First-principles data

crystal	space group	system	functional	remark	Seebeck coefficient at 600 K (doping 1e+18 per cm³) [μV/K]	Seebeck coefficient at 600 K (doping 1e+19 per cm³) [μV/K]	Seebeck coefficient at 600 K (doping 1e+20 per cm³) [μV/K]	Seebeck coefficient at 600 K (doping 1e+21 per cm³) [μV/K]
silver tin vanadium oxide (AgSnVO₅)	C2/c	holes in the valence band	r²SCAN + SOC	The undoped crystal's own electrons and holes change the coefficient by 10 μV/K or more up to 10¹⁸ per cm³ at 900 K, and the second set's often at heavier doping and lower temperature too. Those values hang on the gap, and on giving electrons and holes the same relaxation time. r2SCAN usually makes a gap too narrow. HSE06 gives these bands a gap of 2.76 eV; The holes are so heavy that they may hop rather than move in bands, which the calculation assumes	806	607	408	206